| crystal | symmetry | theory | volume of the unit cell (16 atoms) [Å³] | volume per atom [Å³] |
|---|---|---|---|---|
| Mg2SeS | I-42d | r²SCAN | 390.6 | 24.41 |